Calculated properties

optB86b-vdW+SOC gives cubic Cs2 F6 K1 Ti1 (Fm-3m, No. 225) (-2.25% (111) biaxial strain) a largest local spin magnetic moment μ$_{spin}$ of 0.905 μB and a magnitude of the largest atomic orbital magnetic moment of 0.089 μB.